DFT results

Zr3SnO8 (space group I-42m), n-type carriers; r2SCAN + spin-orbit coupling; thermoelectric power at 600 K and a carrier density of 1e+18 cm⁻³ -699 μV K⁻¹; thermoelectric power at 600 K and a carrier density of 1e+19 cm⁻³ -502 μV K⁻¹; thermoelectric power at 600 K and a carrier density of 1e+20 cm⁻³ -314 μV K⁻¹; thermoelectric power at 600 K and a carrier density of 1e+21 cm⁻³ -161 μV K⁻¹
NbV3Mo (space group C2/m); r²SCAN; heat of formation -0.02 eV atom⁻¹
As2SeS2 (space group R-3m); HSE06 + spin-orbit coupling; undoped a-axis Seebeck coefficient at 600 K -439 μV K⁻¹; undoped a-axis Seebeck coefficient at 900 K -262 μV K⁻¹; intrinsic Seebeck coefficient along the c axis at 600 K 866 μV K⁻¹; intrinsic Seebeck coefficient along the c axis at 900 K 426 μV K⁻¹
C14H13N5O5 (space group P-1), H-site vacancy, Wyckoff position 2i (0.32, 0.48, 0.48); r2SCAN+rVV10 with HSE06 band edges (remark: further charges may be stable); ZPL energy for electron capture by the +1 charge state 1.72 eV; lattice relaxation energy for electron capture by the +1 charge state 0.42 eV; ⟨ħω⟩ (e⁻ capture, initial q = +1) 135 meV; classical barrier height Eb for radiationless electron capture at defect charge +1 1.02 eV; vertical emission energy for radiative electron capture by the +1 state 1.31 eV; FWHM at room temperature of the luminescence from electron capture by a centre of charge +1 0.56 eV